VHf2SSe5 in Cm, No. 8 was studied in MS-PBEl, where its magnetic moment equals 0.12 μ_B/atom.

Within r²SCAN, YZn11 in I41/amd is found to have a magnetic moment of 0.00 μ_B/atom.

Within r²SCAN, Zr3FeRh2 in P4/mmm, No. 123 is found to have a magnetic moment of 0.18 μ_B/atom.

VRu6Si5 in Cmmm, No. 65 was studied in r²SCAN, where its magnetic moment equals 0.00 μ_B/atom.

Within PBEsol, NpSi in P21/m, No. 11 (ε_biax = +4.5% in the (100) plane, all other strains zero) is found to have a magnetic moment of 0.00 μ_B/atom.

lead(IV) oxide in R-3m, No. 166 was studied in r²SCAN, where its magnetic moment equals 0.00 μ_B/atom.

Within r2SCAN+rVV10, Hf4BN3 in R-3m, No. 166 is found to have a magnetic moment of 0.00 μ_B/atom.

Within r2SCAN+U, MgMn2(PO4)2 in P-1, No. 2 is found to have a magnetic moment of 0.00 μ_B/atom.

Within r²SCAN, Al2O(TeO3)2 in P-3m1, No. 164 is found to have a magnetic moment of 0.00 μ_B/atom.

The (10-10) surface plane of RhCo3Pt2 in P-3m1, No. 164 (slab thickness = 4.6 Å) was studied in r²SCAN, where its magnetic moment equals 1.36 μ_B/atom.

Within r²SCAN, UPdSb in P63/mmc, No. 194 is found to have a magnetic moment of 1.00 μ_B/atom.

Ti4NbIn3 in P4/mmm, No. 123 was studied in r2SCAN+rVV10, where its magnetic moment equals 0.00 μ_B/atom.

Within r²SCAN, Sc6MnGa2 in P-62m, No. 189 is found to have a magnetic moment of 0.04 μ_B/atom.

Ba4CaCrSi8B4O28 in Fmm2, No. 42 was studied in PBE0 (remark: the magnetic order is undecided), where its magnetic moment equals 0.09 μ_B/atom.

Within r2SCAN+U+rVV10, Cs3Tl3VBr8 in R-3m, No. 166 is found to have a magnetic moment of 0.00 μ_B/atom.

ZnHfN2 in P3m1 was studied in r2SCAN+rVV10, where its magnetic moment equals 0.00 μ_B/atom.

Within r2SCAN+U, PbNi3(P2O7)2 in P21/c, No. 14 is found to have a magnetic moment of 0.00 μ_B/atom.

K2NaCdF6 in P21/c, No. 14 was studied in r²SCAN, where its magnetic moment equals 0.10 μ_B/atom.

EuMoO4 in I41/a was studied in r2SCANh, where its magnetic moment equals 1.17 μ_B/atom.

CsUOSe2 in P21/m, No. 11 was studied in r2SCAN+rVV10, where its magnetic moment equals 0.00 μ_B/atom.

Zn4PS2Br in Pc, No. 7 was studied in r²SCAN, where its magnetic moment equals 0.00 μ_B/atom.

Within r²SCAN, Y3InN4 in Pm-3m, No. 221 is found to have a magnetic moment of 0.00 μ_B/atom.

MgPuO4 in P21/c, No. 14 was studied in r²SCAN, where its magnetic moment equals 0.33 μ_B/atom.

Cu2As2O7 in C2/m was studied in r²SCAN, where its magnetic moment equals 0.00 μ_B/atom.